Computed values

Compound, Space group, Functional, Remark, Result
cubic TiMn7Co16Si8, Fm-3m, r²SCAN, -, unit cell volume (128 atoms) 1407 Å³
orthorhombic MgZnTiO4, Imma, HSE, -, unit cell volume (Z = 4) 298.2 Å³
In3AlSb2As2, R3m, PET-MAD-S 1.6 (machine-learned potential), -, unit cell volume (hexagonal axes) 721.5 Å³; number of atoms in the cell 24; volume per atom 30.06 Å³
monoclinic Na2Se2O5, P2_1/m, r²SCAN, -, unit cell volume 273.2 Å³; number of formula units Z 2; volume per atom 15.18 Å³
monoclinic ScTaS6, Pm, DFT-LDA, -, unit cell volume 145.6 Å³; number of formula units Z 1
Mg2Pb, Fm-3m, "PBEsol, at 300 K with vibrations, on the crystal relaxed again in that", -, unit cell volume (Z = 4) 325.9 Å³; volume per atom 27.16 Å³
tetragonal Y2CuO4, I4/mmm, GGA-PBEsol, -, unit cell volume (Z = 2) 169.0 Å³
orthorhombic FeRhNi4, Amm2, HSE, doubtful: the cell isn't fully relaxed, unit cell volume (12 atoms) 144.9 Å³